First-principles data

Compound & Symmetry & Theory & 400–700 nm absorption cross section per volume of a sphere in water in the small-particle limit [μm²/μm³] & 700–1350 nm absorption cross section per volume of a sphere in water in the small-particle limit [μm²/μm³] \\
\hline
MgPd3B & Cm, no. 8 & r2SCAN & 19 & 5.8 \\
Ca3Ga3Si & C2/m & r2SCAN & 16 & 6.5 \\
La4Cu2Ag5 & P2/m, no. 10 & r2SCAN & 27 & 5.8 \\
hexagonal BaTiSe3 & - & r²SCAN+rVV10 & 12 & 4.8 \\
Pd7SbP2 & I4/mmm, no. 139 & r2SCAN & 20 & 6.1 \\
Sc2WRu5Si2 & P4/mbm & r2SCAN & 7.1 & 2.4 \\
YMg3Al8 & P3m1 & r2SCAN & 7.9 & 2.3 \\
ZrV2Al5 & I4/mmm, no. 139 & r2SCAN & 13 & 5.2 \\
YRuPtGe2 & I-4m2, no. 119 & r2SCAN & 17 & 5.7 \\
Zr2BiS & R3m, no. 160 & r2SCAN & 14 & 4.4 \\
Sr2Pt3InAl4 & P-4m2 & r2SCAN & 28 & 5.1 \\
CuZn4 & I4/m, no. 87 & r2SCAN & 8.3 & 2.2 \\
TaVMoRu & P4mm & r2SCAN & 9.2 & 2.4 \\
Y2CuAu3Ge4 & P-4m2, no. 115 & r2SCAN & 15 & 4.9 \\
Co3Pt & C2/m & r2SCAN & 13 & 3.4 \\
Y2Ni2Ag & P4/mbm, no. 127 & r2SCAN & 20 & 5.0 \\
Zr4Mn7Ge6 & Im-3m, no. 229 & r2SCAN & 14 & 5.2 \\
La3RhAg & Cmcm, no. 63 & r2SCAN & 21 & 5.6 \\
Hf2CuGa3 & R-3m, no. 166 & r2SCAN & 12 & 5.3 \\
Ti5W & P-62m, no. 189 & r2SCAN & 12 & 3.5 \\
Ta5NbC4 & C2/m & r2SCAN & 12 & 4.4 \\
Li2CuSn2 & I4_1/amd, no. 141 & r2SCAN & 13 & 14 \\
Ba2CaPt7Al2 & R-3m & r2SCAN & 20 & 4.9 \\
Ba2YAg3Bi4 & P-4m2 & r²SCAN+rVV10 & 14 & 9.8 \\